Computed values

With r2SCAN, we obtain for monoclinic VMoRh$_3$ in C2/c a CIE 1976 lightness of 86, a CIELAB red-green coordinate a* of 1, a colour coordinate b* of -1 and a CIELAB chroma C* of 1.